Computed values

According to DFT (r2SCAN), Ba3SrCu [P2_1/m, No. 11] has an atomization energy per atom of 2.33 eV per atom, a density of states at the Fermi level of 0.73 per eV per atom, a Sommerfeld parameter γ from the bare DOS at E_F of 8.60 mJ/(mol K²) and a calculated density of 3.72 g/cm³. According to DFT (r2SCAN), Zr3Pd2Pt [P2_1/m, No. 11] has an atomization energy per atom of 6.01 eV per atom, a density of states at the Fermi level of 0.69 per eV per atom, a Sommerfeld parameter γ from the bare DOS at E_F of 9.72 mJ/(mol K²), a calculated density of 9.91 g/cm³ and a formation enthalpy with spin-orbit coupling of -0.855 eV per atom. At the DFT (r2SCAN) level, NpNi2Si2 [I4/mmm] shows an atomization energy per atom of 5.32 eV per atom, a density of states at the Fermi level of 0.83 per eV per atom, a Sommerfeld parameter γ from the bare DOS at E_F of 9.75 mJ/(mol K²), a calculated density of 9.05 g/cm³ and a formation enthalpy with spin-orbit coupling of -0.709 eV per atom. At the DFT (r2SCAN) level, CeAuCd [P-62m] shows an atomization energy per atom of 3.49 eV per atom, a density of states at the Fermi level of 0.85 per eV per atom, a Sommerfeld parameter γ from the bare DOS at E_F of 6.00 mJ/(mol K²), a calculated density of 10.13 g/cm³ and a formation enthalpy with spin-orbit coupling of -0.646 eV per atom. At the DFT (r2SCAN) level, V7Si [I4/mmm] shows an atomization energy per atom of 4.87 eV per atom, a density of states at the Fermi level of 1.35 per eV per atom, a Sommerfeld parameter γ from the bare DOS at E_F of 25.36 mJ/(mol K²) and a calculated density of 6.09 g/cm³. At the DFT (r2SCAN) level, Am2Ti2O5S2 [I4/mmm] shows an atomization energy per atom of 6.05 eV per atom, a density of states at the Fermi level of 0.06 per eV per atom, a Sommerfeld parameter γ from the bare DOS at E_F of 1.5 mJ/(mol K²), a calculated density of 7.14 g/cm³ and a formation enthalpy with spin-orbit coupling of -2.985 eV per atom. According to DFT (r2SCAN), CaMgIr2Ga2 [P-3m1, No. 164] has an atomization energy per atom of 4.54 eV per atom, a density of states at the Fermi level of 0.31 per eV per atom, a Sommerfeld parameter γ from the bare DOS at E_F of 4.38 mJ/(mol K²), a calculated density of 8.92 g/cm³ and a formation enthalpy with spin-orbit coupling of -0.567 eV per atom. At the DFT (r2SCAN) level, In5Sb [Amm2, No. 38] shows an atomization energy per atom of 2.42 eV per atom, a density of states at the Fermi level of 0.37 per eV per atom, a Sommerfeld parameter γ from the bare DOS at E_F of 5.22 mJ/(mol K²), a calculated density of 7.02 g/cm³ and a formation enthalpy with spin-orbit coupling of 0.000 eV per atom. According to DFT (r2SCAN), YNb2Mn9 [C2/m] has an atomization energy per atom of 3.85 eV per atom, a density of states at the Fermi level of 0.49 per eV per atom, a Sommerfeld parameter γ from the bare DOS at E_F of 13.9 mJ/(mol K²) and a calculated density of 6.76 g/cm³. At the DFT (r2SCAN) level, Np2AsSe [P4/mmm, No. 123] shows an atomization energy per atom of 5.15 eV per atom, a density of states at the Fermi level of 0.62 per eV per atom, a Sommerfeld parameter γ from the bare DOS at E_F of 5.88 mJ/(mol K²), a calculated density of 9.99 g/cm³ and a formation enthalpy with spin-orbit coupling of -1.493 eV per atom. At the DFT (r2SCAN) level, CsHg3F9 [P6/mmm, No. 191] shows an atomization energy per atom of 2.39 eV per atom, a density of states at the Fermi level of 0.31 per eV per atom, a Sommerfeld parameter γ from the bare DOS at E_F of 9.4 mJ/(mol K²), a calculated density of 6.00 g/cm³ and a formation enthalpy with spin-orbit coupling of -1.627 eV per atom. According to r2SCAN+rVV10, Hg2TlBr [Cmcm, No. 63] has an atomization energy per atom of 1.76 eV per atom, a density of states at the Fermi level of 0.10 per eV per atom, a Sommerfeld parameter γ from the bare DOS at E_F of 0.92 mJ/(mol K²), a calculated density of 9.57 g/cm³ and a formation enthalpy with spin-orbit coupling of -0.372 eV per atom. At the DFT (r2SCAN) level, LaCoNiAs2 [P4/nmm, No. 129] shows an atomization energy per atom of 4.64 eV per atom, a density of states at the Fermi level of 0.57 per eV per atom, a Sommerfeld parameter γ from the bare DOS at E_F of 6.70 mJ/(mol K²) and a calculated density of 7.96 g/cm³. At the r2SCAN+rVV10 level, LaSbTe [I4/mmm, No. 139] shows an atomization energy per atom of 4.66 eV per atom, a density of states at the Fermi level of 0.20 per eV per atom, a Sommerfeld parameter γ from the bare DOS at E_F of 1.41 mJ/(mol K²), a calculated density of 6.91 g/cm³ and a formation enthalpy with spin-orbit coupling of -1.485 eV per atom. At the DFT (r2SCAN) level, Cr5Rh6Sn [Immm] shows an atomization energy per atom of 4.66 eV per atom, a density of states at the Fermi level of 0.82 per eV per atom, a Sommerfeld parameter γ from the bare DOS at E_F of 23.2 mJ/(mol K²), a calculated density of 9.76 g/cm³ and a formation enthalpy with spin-orbit coupling of -0.212 eV per atom. At the DFT (r2SCAN) level, CrMnP [P-62m, No. 189] shows an atomization energy per atom of 3.84 eV per atom, a density of states at the Fermi level of 0.35 per eV per atom, a Sommerfeld parameter γ from the bare DOS at E_F of 2.46 mJ/(mol K²) and a calculated density of 5.60 g/cm³.